Computed values

formula & symmetry & method & result \\
\hline
Sc2Ti2BiSb & Cmmm, #65 & SG4 & unit cell volume (Z = 4) 501.5 Å³ \\
MoCoSi & F-43m, #216 & LDA & unit cell volume 161.8 Å³; number of atoms in the cell 12 \\
copper & - & PBEsol & unit cell volume (4 atoms) 45.28 Å³ \\
TaWCoRu5 & Immm, #71 & OFR2 & unit cell volume (Z = 2) 220.3 Å³ \\
Cd2SeTe & R-3m, #166 & PBE & unit cell volume (hexagonal axes) 314.1 Å³; number of formula units Z 3 \\
EuO(OH) & P21/m & r²SCAN & unit cell volume 94.64 Å³; number of formula units Z 2; volume per atom 11.83 Å³ \\
BeCN2 & P63/mmc, #194 & r²SCAN+rVV10 & unit cell volume 64.48 Å³; number of atoms in the cell 8; volume per atom 8.060 Å³ \\
AgIn3P2Te2 & P-4m2, #115 & PBEsol+D3(BJ) & unit cell volume 224.6 Å³; number of formula units Z 1 \\
SrHOBr & P63mc, #186 & SevenNet-0 (machine-learned potential) & unit cell volume 167.7 Å³; number of formula units Z 2 \\
GdIn3 & Pm-3m, #221 & PBEsol & unit cell volume 96.24 Å³; number of atoms in the cell 4; volume per atom 24.06 Å³ \\
Al5InN6 & C2/m & vdW-DF-cx & unit cell volume 221.9 Å³; number of atoms in the cell 24 \\
PtCoGeSi & Pmn21, #31 & PBE & unit cell volume 115.5 Å³; number of atoms in the cell 8 \\
TiVSi4 & F222, #22 & PBEsol & unit cell volume (24 atoms) 314.0 Å³ \\
CoRh3As4P4 & P1, #1 & r²SCAN & unit cell volume 189.2 Å³; number of atoms in the cell 12 \\
SrCaSn2O6 & P4/mmm & rigid-ion Morse (force field) & unit cell volume (10 atoms) 132.0 Å³; volume per atom 13.20 Å³ \\
PbVO3Cl & Pnma, #62 & r²SCAN+D3 & unit cell volume (24 atoms) 376.8 Å³ \\
HfNb3Sn2 & Amm2, #38 & r²SCAN & unit cell volume (Z = 2) 236.5 Å³ \\
Hf2RhAu3 & P4mm & r²SCAN & unit cell volume (6 atoms) 106.1 Å³ \\
InCo4NiSe8 & F-43m, #216 & vdW-DF2 & unit cell volume (Z = 4) 1184 Å³ \\
MgBiSbF12 & P1, #1 & HSE06+D3(BJ) & unit cell volume (15 atoms) 205.6 Å³ \\
Hf5C2Ge2Sn & R3m, #160 & optB88-vdW & unit cell volume (hexagonal axes) 626.3 Å³; number of atoms in the cell 30 \\
Cu34Ga11Al6 & R3m, #160 & PBEsol & unit cell volume (hexagonal axes) 1917 Å³; number of formula units Z 3 \\
Al2TeSe2 & I41md & r²SCAN+rVV10 & unit cell volume (20 atoms) 563.2 Å³ \\
TaNb7 & I4/mmm & HISS+SOC & unit cell volume 286.5 Å³; number of atoms in the cell 16; volume per atom 17.91 Å³ \\